tetragonal AgIn$_2$PSe$_2$ (space group I-4m2, #119), electrons by r2SCAN with spin–orbit coupling (remark: The undoped crystal's own electrons and holes change the coefficient by 10 μV/K or more up to 10¹⁸ per cm³ at 600 K and up to 10¹⁸ at 900 K, and the second set's often at heavier doping and lower temperature too. Those values hang on the gap, and on giving electrons and holes the same relaxation time. r2SCAN usually makes a gap too narrow. HSE06 gives these bands a gap of 0.81 eV) => highest power factor over relaxation time (300 K) 0.93 ×10¹⁰ W/(m K² s), highest power factor over relaxation time (600 K) 2.6 ×10¹⁰ W/(m K² s), highest power factor over relaxation time (900 K) 5.0 ×10¹⁰ W/(m K² s)
NaCl (110) (rock salt type)–TiN (001) interface by r2SCAN+rVV10 with HSE06 band edges => electron barrier 1.56 eV
Cd2SnSiN4 (space group I-4), on the lattice of Zn2SnSiN4 by DFT (PBEsol) => static dielectric constant 10.1
melt-quenched amorphous Al–Zr–Ti–O (29 at.% Al, 7.3 at.% Zr, 1.9 at.% Ti and 61.8 at.% O) by r2SCAN+rVV10 (remark: a learned potential made the glass) => density 3.76 g/cm³
orthorhombic NbVMo$_2$ (space group Imm2, #44) by r2SCAN+SOC => density of states within about 0.2 eV of the Fermi level 0.647 states/eV per atom, mean Fermi velocity 5.494 10⁵ m/s
P63/mmc Zn(0001) on P63mc GaN(10-10) by r2SCAN+rVV10 (remark: this method failed a lab check: work of separation) => work of separation 1.32 J/m²
Cs3Ba2PaS6 (space group C2/m) by r2SCAN+rVV10 shifted to the HSE06 gap => refractive index at 589 nm (perpendicular to the ab plane) 2.12, refractive index at 589 nm (along b) 2.16, refractive index at 589 nm (along a) 2.16
HfTaAg (space group P4/nmm) by r2SCAN meta-GGA => density 13.74 g/cm³, mean distance to the nearest neighbour 2.865 Å, lattice constant a 3.412 Å, lattice constant c 9.699 Å, mean distance from the Ta site to its 14 nearest neighbours 3.100 Å
monoclinic Na$_3$CeSc$_2$S$_6$ (space group C2/m, #12) by r2SCAN shifted to the HSE06 gap => calculated onset above band gap 0.05 eV, onset of direct absorption at 10 per μm 5.26 eV, direct absorption at 589 nm 0.00 per μm, efficiency of an ideal solar cell 0.5 μm thick by direct absorption 8.1 %
Zr2TiPd4As4 (space group Pm), holes by HSE06 with spin–orbit coupling => highest power factor over relaxation time (300 K) 1.2 ×10¹⁰ W/(m K² s), highest power factor over relaxation time (600 K) 2.4 ×10¹⁰ W/(m K² s), highest power factor over relaxation time (900 K) 3.0 ×10¹⁰ W/(m K² s)
BiMgTaO5 (space group Pbca) by r2SCAN meta-GGA => hole mass (along b) 1.6 m_e, hole mass (along a) 2.2 m_e, hole mass (along c) 3.8 m_e
orthorhombic Sc$_3$CuS (space group Cmcm, #63) by r2SCAN meta-GGA => mean Bader charge (Sc) 1.37 e, mean Bader charge (Cu) -2.32 e, mean Bader charge (S) -1.80 e
tetragonal KMgAs (space group P4/nmm, #129) by r2SCAN and r2SCAN+rVV10 => electronic permittivity 5.85, ionic permittivity 4.48, refractive index 2.42, birefringence 0.263, reflectance below the gap 0.172, electronic polarisability 11.7 Å³ per formula unit
CsKNa2S2 (space group P4mm) by r2SCAN+rVV10 => formation energy -1.29 eV/atom
orthorhombic Cs$_2$Li$_2$HfSe$_4$ (space group C222, #21) by HSE06 hybrid DFT => calculated band gap 3.41 eV
tetragonal La$_5$Au (space group P4/mmm, #123), Zr$_{\mathrm{La}}$ (next to 12 La), 1 in 20 by r2SCAN meta-GGA => lattice constant a 3.818 Å, lattice constant c 13.46 Å, mean distance from the doped site to its 12 nearest neighbours 3.570 Å, change in volume per atom -1.881 %